formula, symmetry, case, functional, conduction band minimum below the vacuum level [eV], measured
Cs2RhF4Cl2, I4/mmm, "(100) surface, 13.8 Å film", HSE03, 5.62, -
monoclinic Ga₂SeS, "Pm, no. 6", "sheet, 2 ML", rVV10, 4.43, -
rhombohedral MgAgCl₃, "R3̄, no. 148", "(112̄0)-oriented surface, film thickness 9.7 Å", SOGGA, 4.09, -
cubic Cu₃N, "Pm3̄m, no. 221", "(110)-oriented surface, outermost layer 2 Cu, subsurface CuN, from the bulk band edges", r²SCAN, 4.28, -
orthorhombic ZnPt₃O₆, "Cmmm, no. 65", "(021)-oriented surface, outermost layer 2 O, subsurface O, from the bulk band edges", r²SCAN, 5.09, -
AgCoS2, R-3m, "(10-14) surface, ending in S over AgCo, from the bulk band edges", r²SCAN, 4.54, -
Ga2AlB2P5, Cm, "(010) surface, 7.1 Å film", HSE, 4.26, -
trigonal InAlPSb, "P3m1, no. 156", "(112̄0)-oriented surface, film thickness 6.3 Å", HSE, 4.24, -
BaZnO2, Pnma, "(100) surface, 11.9 Å film", r²SCAN, 1.41, -
scheelite-type KTcO₄, "I4₁/a, no. 88", "(101)-oriented surface, outermost layer K, subsurface O, from the bulk band edges", HSE, 2.94, -
monoclinic CsClF₂, "C2/m, no. 12", "(010)-oriented surface, film thickness 12.1 Å", PBEsol+D3, 2.75, -
rhombohedral YI₃, "R3̄, no. 148", "(101̄7)-oriented surface, outermost layer I, subsurface I and Y, from the bulk band edges", HSE, 3.28, -
triclinic BiCuW₂O₈, "P1̄, no. 2", "(010)-oriented surface, outermost layer half a plane of BiCu, subsurface O, from the bulk band edges", HSE, 2.09, -
tetragonal BaZrO₃, "I4/mcm, no. 140", "(001)-oriented surface, outermost layer ZrO₂, subsurface BaO, from the bulk band edges", r²SCAN, 1.96, -
monoclinic MgP₄, "P2₁/c, no. 14", "(001)-oriented surface, outermost layer half a plane of P, subsurface 2 P, from the bulk band edges", HSE, 4.48, -
cubic PbTiO3, Pm-3m, "(310) surface, ending in half a plane of O over PbTiO, from the bulk band edges", r²SCAN, 3.79, -
orthorhombic Ca₂ZnO₃, "Immm, no. 71", "(010)-oriented surface, film thickness 14.0 Å", r2SCAN+D3(BJ)-ATM, 1.27, -
Ca2CoSbO6, P21/c, "(10-1) surface, ending in 2 O over O, from the bulk band edges", HSE, 4.16, -
Rh2S3, Pbcn, "(010) surface, 11.9 Å film", HSE, 5.45, -
monoclinic MnCrF₄, "P2₁/c, no. 14", "(001)-oriented surface, outermost layer F, subsurface F and MnCr, from the bulk band edges", r2SCAN+U, 2.77, -
orthorhombic In₃AsSe₂S, "Pmn2₁, no. 31", "(010)-oriented surface, outermost layer InAs, subsurface InS, from the bulk band edges", r2SCAN+rVV10, 4.33, -
orthorhombic BaMg₂Ti₂O₇, "Imm2, no. 44", "(010)-oriented surface, outermost layer TiO₂, subsurface O, from the bulk band edges", HSE, 2.68, -
tetragonal In₂TeS₂, "I4₁md, no. 109", "(110)-oriented surface, outermost layer In, subsurface half a plane of S and Te, from the bulk band edges", r2SCAN+rVV10, 3.79, -
cubic RbCdF₃, -, "(210)-oriented surface, outermost layer half a plane of RbF, subsurface CdF₂, from the bulk band edges", HSE, 2.02, -
orthorhombic Li₂SiO₃, "Cmc2₁, no. 36", "(110)-oriented surface, film thickness 9.3 Å", r²SCAN, 1.05, -
K2MoOCl5, Pnma, "(100) surface, ending in half a plane of Cl over Cl, from the bulk band edges", HSE, 4.43, -
rhombohedral V₂Fe₃Ge₂, "R3m, no. 160", "(101̄1)-oriented surface, outermost layer Ge, subsurface Fe, V, Fe, Ge and Fe, from the bulk band edges", r²SCAN, 4.25, -
orthorhombic Ba₃GaSb₃, "Pnma, no. 62", "(010)-oriented surface, outermost layer 2 Ba, subsurface 2 Sb, from the bulk band edges", r2SCAN+rVV10, 2.85, -
orthorhombic MnSiO₃, "Pbcn, no. 60", "(110)-oriented surface, outermost layer O, subsurface Mn, from the bulk band edges", HSE, 2.73, -
WO3, Pm-3m, "(100) surface, ending in half a plane of O over WO2, from the bulk band edges", HSE, 6.32, WO3 (P21/c): surface electron affinity 6.4 eV
MgGa2GeN4, I-42m, "(100) surface, 9.2 Å film", HSE12, 5.61, -
monoclinic BiInO₃, "C2/c, no. 15", "(111̄)-oriented surface, outermost layer O, subsurface BiO₂, from the bulk band edges", r²SCAN, 3.56, -